| Formula | Symmetry | Functional | EFG Vzz (Ge) [×10²¹ V/m²] | EFG asymmetry (Ge) | Ge quadrupolar coupling magnitude [MHz] | Highest-frequency Ge NQR line [MHz] |
|---|---|---|---|---|---|---|
| Ca6Zn5Ge | Cmmm | r2SCAN meta-GGA | -2.53 | 0.33 | 12.0 | 1.98 |
| calcium palladium germanide Ca₃Pd₃Ge | No. 63 | r2SCAN meta-GGA | 3.75 | 0.39 | 17.8 | 2.93 |